Task: estimate the r²SCAN result for Ni<sub>6</sub>Sb (nickel antimonide) [R-3m, #166].
Answer: cell volume (hexagonal axes, Z = 3) 245.5 Å³